Simulation summary

[r²SCAN] Ti2N2S in P-3m1: cell volume = 60.50 Å³, number of atoms in the cell = 5
[r²SCAN] Hf-Zn compound HfZn5 in Cmmm: cell volume V (Z = 2) = 184.3 Å³, volume per atom = 15.36 Å³